Calculated properties

Compound & Space group & Theory & Volume per atom [Å³/atom] \\
\hline
Si$_{2}$O$_{3}$ & No. 167 & DFT (r2SCAN) & 15.3 \\
L12 Pd$_{3}$Pt & - & DFT (r2SCAN) & 15.0 \\
sulvanite Cu$_{3}$NbTe$_{4}$ & - & PET-OMAD-S (machine-learned potential) & 25.3 \\
NaCu$_{2}$Ge$_{2}$ & No. 139 & DFT (r2SCAN) & 17.1 \\
CeOs$_{2}$B$_{2}$ & No. 70 & DFT-PBE & 15.0 \\
ZrTaAl$_{2}$ & No. 123 & DFT (LDA) & 17.1 \\
HgC$_{2}$H$_{6}$ & No. 58 & r2SCAN+D3 & 10.7 \\
In$_{2}$AlN$_{3}$ & No. 119 & DFT-PBEsol & 13.6 \\
CaPd2P2 & I4/mmm & optB88-vdW & 17.1 \\
Mg2Pd5Zn3 & P4/mmm & DFT (r2SCAN) & 14.6 \\
WPo$_{3}$O$_{9}$ & No. 148 & r2SCAN+rVV10 & 13.6 \\
CaCrF$_{4}$ & No. 109 & DFT-PBE & 15.3 \\